Simulation summary

compound; symmetry; system; functional; result; experimental value
monoclinic La2Bi2O4SeS; Pm; -; r²SCAN+D4; ε(0) 25; -
trigonal Pd3P2Se6S2; P-3m1; n-type conduction; HSE06 with spin–orbit coupling; "thermoelectric power at 900 K and a carrier density of 1e+18 cm⁻³ -622 uV/K; thermoelectric power at 900 K and a carrier density of 1e+19 cm⁻³ -424 uV/K; thermoelectric power at 900 K and a carrier density of 1e+20 cm⁻³ -237 uV/K; thermoelectric power at 900 K and a carrier density of 1e+21 cm⁻³ -102 uV/K"; -
Rh(SO4)F; P-1; -; r²SCAN shifted to the HSE06 gap; "long-wavelength refractive index 2.00; clamped-ion dielectric permittivity ε(∞) 3.99; index of refraction n for 589 nm light 2.08; birefringence in the long-wavelength limit 0.082; birefringence value (Δn) at λ = 589 nm 0.105; V-number 15"; -
cubic Sc12Ni6Bi; Im-3; -; r2SCAN meta-GGA; "Ni NQCC (absolute value) 34.0 MHz; highest-frequency Ni NQR line 19.1 MHz; EFG Vzz (Bi) 0.00 ×10²¹ V/m²"; -
Zr2MnFe; P4/mmm; -; r2SCAN meta-GGA; "ε2 at 3 eV excluding the intraband (Drude) term 15; ε2 at 5 eV excluding the intraband (Drude) term 11"; -
corkite (PbFe3(PO4)(SO4)(OH)6); -; -; r²SCAN+U shifted to the HSE06 gap; "long-wavelength refractive index 1.86; clamped-ion dielectric permittivity ε(∞) 3.47; index of refraction n for 589 nm light 1.91; birefringence in the long-wavelength limit 0.031; birefringence value (Δn) at λ = 589 nm 0.033; V-number 22"; refractive index 1.93 (corkite, at 589 nm, in the basal plane)
monoclinic C13H9BF2N2S; Cc; -; r²SCAN+rVV10; computed smallest valence-to-conduction band separation at the same k-point 1.83 eV; -
tetragonal Na2AgAsS4; I-4; -; r²SCAN+rVV10 shifted to the HSE06 gap; "computed blueshift of the absorption onset from the bandgap 0.31 eV; photon energy at which the direct absorption coefficient reaches 10 μm⁻¹ 3.00 eV; direct absorption coefficient at 589 nm 0.00 per μm; theoretical maximum power conversion efficiency of a 0.5 μm thick solar cell from direct absorption 12.7 %"; -
orthorhombic Pd6ZnAl5; Immm; -; r2SCAN meta-GGA; "hyperbolic window width 0.00 eV; average imaginary part of the interband relative permittivity (800–2500 nm) 2.9"; -
Ni2ZrTe3; C2/m; -; r2SCAN meta-GGA; V/N 24 Å³ per atom; -
monoclinic Cs2SiOSe2; C2/m; -; r²SCAN+rVV10; "number of electrons in occupied 4p states per Se atom 4.9; Se 4p-band center vs. VBM (occupied states) -1.03 eV"; -
monoclinic SnSSe; C2/m; 2D slab, 1 ML; HSEsol; computed smallest direct gap 1.742 eV; -